Computed values

At the r²SCAN level, Ag2CdSiSe2S2 (C2) shows a ΔHf of -0.5 eV atom⁻¹.